Simulation summary

Sc4Zr2Nb4GeC8 (R-3m, no. 166) by r²SCAN => net magnetic moment 0.00 μB per formula unit
gamma-HFeO2 (Cmcm, no. 63) by r²SCAN (remark: not the ground state) => magnetic moment 5.0 μB/formula unit
TiRhCoPb intermetallic (R3m, no. 160) by GGA-PBEsol => total magnetic moment 0.00 μB/formula unit
Ti4FeCd intermetallic (P4/mmm, no. 123) by r²SCAN => total magnetic moment per formula unit 0.00 μB
molybdenum vanadium telluride MoVTe4 (P-3m1, no. 164) by rev-vdW-DF2 (remark: another spin order may be lower) => total spin moment 0.85 μB per formula unit
AlCoCuNi (Pmmm) by LDA (remark: another spin order may be lower) => net magnetic moment 0.61 μB per formula unit
gadolinium manganese iron silicide Gd4MnFe3Si4 (I-42m, no. 121) by MS1 (remark: doubtful; another spin order may be lower) => net moment 32.21 μB/formula unit
Cu5Te2Br (P212121) by r²SCAN => net magnetic moment 0.00 μB per formula unit
Co17Ni12 intermetallic (I-43m, no. 217) by r²SCAN => magnetic moment 40.00 μB per formula unit
rubidium cobalt oxide RbCo2O4 (Pmmn, no. 59) by r2SCAN+U => total spin moment 0.00 μB per formula unit
manganese mercury gallium oxide Mn4HgGaO7 (P63/mmc, no. 194) by PBE+U (remark: another spin order may be lower) => magnetic moment 19.01 μB per formula unit
Sc2GeF8 (Pm) by r2SCAN+rVV10 => net moment per formula unit 0.00 μB